Simulation summary

WGeAs (C2/m) by a learned potential, harmonic, at constant volume, without any electrons' part, on a structure that the potential relaxed and DFT didn't -> harmonic heat capacity at 298 K by a learned potential 69.6 J/(mol K)
Pd$_9$Sn$_2$Te (P4/mmm) by r2SCAN meta-GGA -> E_above_hull 41 meV/atom, energy of cohesion 4.19 eV atom⁻¹, density of states at the Fermi energy 0.39 per eV per atom, unrenormalised electronic heat capacity coefficient 11.2 mJ/(mol K²), ρ 11.24 g/cm³, formation energy E$_f$ calculated with spin–orbit coupling (SOC) -0.377 eV atom⁻¹
Mo$_3$MnSn$_2$C$_2$ (P3m1), cell parameters taken from Mo$_3$MnGa$_2$C$_2$ by PBEsol+DMFT -> electronic specific-heat coefficient γ 21.736 mJ/(mol K²)
Ru$_6$Al$_5$Ge (Cmmm) by r2SCAN meta-GGA -> E_above_hull 0.0 meV/atom, energy of cohesion 5.63 eV atom⁻¹, density of states at the Fermi energy 0.70 per eV per atom, unrenormalised electronic heat capacity coefficient 19.8 mJ/(mol K²), ρ 8.49 g/cm³
CoPt$_2$Ni (P4/mmm) by PBEsol+DMFT -> electronic specific-heat coefficient γ 78.96 mJ/(mol K²)
VPt$_3$ (Pm$\bar{3}$m) by r2SCAN meta-GGA -> specific heat c at T = 300 K 0.157 J/(g K), electronic heat capacity 2.8 J/(mol K)
LaNiSi$_2$ (R$\bar{3}$m) by r2SCAN meta-GGA -> E_above_hull 31 meV/atom, energy of cohesion 5.28 eV atom⁻¹, density of states at the Fermi energy 0.38 per eV per atom, unrenormalised electronic heat capacity coefficient 3.56 mJ/(mol K²), ρ 5.78 g/cm³
NH4BAsO4F (Cc) by r2SCAN+rVV10 -> lattice vibrational entropy at 100 K 37 J/(mol K), lattice vibrational entropy at 200 K 96 J/(mol K), lattice vibrational entropy at 298 K 149 J/(mol K), lattice vibrational entropy at 600 K 276 J/(mol K), lattice vibrational entropy at 1000 K 394 J/(mol K)
Y$_3$Rh$_9$Si$_2$Sb$_3$ (P$\bar{6}$2m) by r2SCAN meta-GGA -> E_above_hull 8 meV/atom, energy of cohesion 5.50 eV atom⁻¹, density of states at the Fermi energy 0.43 per eV per atom, unrenormalised electronic heat capacity coefficient 17.3 mJ/(mol K²), ρ 9.28 g/cm³, formation energy E$_f$ calculated with spin–orbit coupling (SOC) -0.888 eV atom⁻¹
a-Si$_{26}$B$_{11.8}$Al$_{4.2}$O$_{22}$N$_{36}$ by r2SCAN+rVV10 (remark: a learned potential made the glass) -> phonon entropy S$_{ph}$ (T = 300 K) 1.26 k_B per atom, phonon zero-point energy 116 meV/atom
Na$_3$AlF$_6$ (R3) by a learned potential, harmonic, on a structure that the potential relaxed and DFT didn't -> upper edge divided by lower edge of the lowest-frequency gap in the phonon spectrum computed with a machine-learning force field (1 without a gap) 1.06, vibrational zero-point energy calculated with a machine learning force field 54.7 meV/atom, MLIP vibrational entropy S$_{vib}$ at 298 K 229 J/(mol K) [observed: Na3AlF6 (cryolite, P21/c): standard entropy 238.4 J/(mol K) (298 K)]
Bi3O2(PO4)2 (P-1) by r2SCAN meta-GGA -> E_above_hull 84 meV/atom, energy of cohesion 4.61 eV atom⁻¹, density of states at the Fermi energy 0.25 per eV per atom, unrenormalised electronic heat capacity coefficient 9.0 mJ/(mol K²), ρ 6.81 g/cm³, formation energy E$_f$ calculated with spin–orbit coupling (SOC) -1.707 eV atom⁻¹
westerveldite (FeAs), (001) surface, t$_{film}$ = 11.8 Å by PBEsol+DMFT (remark: not the ground state) -> electronic specific-heat coefficient γ 21.38 mJ/(mol K²)
La$_2$Ag$_4$Zn$_3$Ga (P$\bar{4}$m2) by r2SCAN meta-GGA -> E_above_hull 77 meV/atom, energy of cohesion 2.95 eV atom⁻¹, density of states at the Fermi energy 0.68 per eV per atom, unrenormalised electronic heat capacity coefficient 16.1 mJ/(mol K²), ρ 7.69 g/cm³
Hf3TiCN3 (Pm-3m) by PBEsol+DMFT -> electronic specific-heat coefficient γ 7.616 mJ/(mol K²)
cubic InN by r2SCAN meta-GGA -> linear CTE α$_{avg}$ (300 K) 3.764 ppm/K, Gruneisen gamma at 300 K 0.764, C$_p$ at 300 K 39.02 J/(mol K), S(298.15 K) 44.96 J/(mol K) [observed: InN (P63mc): heat capacity 41.7 J/(mol K) (298 K), standard entropy 10.4 cal/(mol K) (298.15 K); InN (wurtzite, P63mc): linear thermal expansion coefficient 3.8 10⁻⁶/K (298 K)]